DFT results

PdCuGa2 (space group Fm-3m) by DFT-r2SCAN -> volume of the unit cell (Z = 4) 223.6 Å³, volume per atom 13.97 Å³
MgMn2HgTe4 (space group Pm) by DFT-r2SCAN (remark: not the ground state) -> volume of the unit cell 266.6 Å³, number of formula units Z 1, volume per atom 33.33 Å³